Task: estimate the r2SCAN result for Ti5BSb3 (space group P6_3/mcm).
Answer: Vzz(B) 0.54 ×10²¹ V/m², boron electric field gradient (EFG) asymmetry parameter 0.00, magnitude of the B quadrupole coupling constant 0.532 MHz, highest nuclear quadrupole resonance frequency of boron 0.266 MHz, Vzz(Sb) -16.0 ×10²¹ V/m² and antimony electric field gradient (EFG) asymmetry parameter 0.59

Task: estimate the PBEsol result for chalcopyrite AgFeSe2.
Answer: m_spin(Fe) 2.93 μ_B

Task: estimate the r2SCAN result for intermetallic TaRhCu2 (space group I-4m2).
Answer: L* value 78, CIELAB a* -1, colour coordinate b* 1 and C*ab 2

Task: estimate the r²SCAN+U+rVV10 result for francium silver molybdenum chloride (Fr2AgMoCl6) (space group Fm-3m).
Answer: maximum spin moment within an atomic sphere 2.17 μ_B